DFT results

Formula; Space group; Method; Result
Np3CrNa4N8; C2/m; r2SCAN meta-GGA; "nearest neighbours (Np–N) 2.03 Å; nearest neighbours (Cr–N) 2.17 Å; nearest neighbours (Na–N) 2.55 Å"
Pt6Pd2La2Sb; Amm2; r2SCAN meta-GGA; "nearest neighbours (Pt–Sb) 2.47 Å; nearest neighbours (Pd–Sb) 2.53 Å; nearest neighbours (Pt–Pt) 2.69 Å; nearest neighbours (La–Pt) 2.99 Å"
PaRbCs2S4; P2/m; r2SCAN+rVV10; "nearest neighbours (Pa–S) 2.54 Å; nearest neighbours (Rb–S) 3.21 Å; nearest neighbours (Cs–S) 3.35 Å"
(C3H5ON2)(NO3); Cc; r2SCAN+rVV10; "nearest neighbours (H–O) 1.02 Å; nearest neighbours (H–N) 1.04 Å; nearest neighbours (C–H) 1.07 Å; nearest neighbours (O–N) 1.23 Å; nearest neighbours (C–N) 1.33 Å"
Rh2Ni6W; C2/m; r2SCAN meta-GGA; "nearest neighbours (Ni–Ni) 2.44 Å; nearest neighbours (W–Rh) 2.55 Å"
orthorhombic antimony triselenide; Pnma; r2SCAN+rVV10; nearest neighbours (Sb–Se) 2.59 Å
NiCr2B2; P4/mbm; r2SCAN meta-GGA; "nearest neighbours (B–B) 1.76 Å; nearest neighbours (Ni–B) 2.14 Å; nearest neighbours (Cr–B) 2.23 Å"
niobium trisulfide; Cmcm; r2SCAN+rVV10; "nearest neighbours (S–S) 2.32 Å; nearest neighbours (Nb–S) 2.51 Å"
Sn5S2Br6; C2/m; r2SCAN+rVV10; "nearest neighbours (Sn–S) 2.63 Å; nearest neighbours (Sn–Br) 2.95 Å"
ordered CsBr0.2Cl0.8; I4/m; r2SCAN+rVV10; "nearest neighbours (Cs–Cl) 3.44 Å; nearest neighbours (Cs–Br) 3.50 Å"
GaMg3Ba2Ge4; P-4m2; r2SCAN meta-GGA; "nearest neighbours (Mg–Ge) 2.71 Å; nearest neighbours (Ga–Ge) 2.75 Å; nearest neighbours (Ba–Mg) 3.58 Å"
MnMgLa2Se5; Cmc2_1; r2SCAN meta-GGA; "nearest neighbours (Mn–Se) 2.46 Å; nearest neighbours (Mg–Se) 2.65 Å; nearest neighbours (La–Se) 3.05 Å"